With r2SCAN, we obtain for SnO:Na ([Na] = 10^19.7 cm⁻³, growth temperature 250 °C, anion share 1) a log10 of the hole concentration in cm⁻³ of 19.72 and a supersaturation Δμ of 0.135 eV.
With r2SCAN meta-GGA, we obtain for AlKICl3 (P2_1/c, monoclinic) a total magnetic moment per atom of 0.00 μB per atom.